Calculated properties

| formula | symmetry | case | functional | near-Fermi-level density of states (DOS, window half-width ≈ 0.4 eV) [states/eV per atom] |
|---|---|---|---|---|
| Cu3Ag6In2 | C2/m | on the lattice of Au3Ag6In2 | HSE06 hybrid DFT | 0.248 |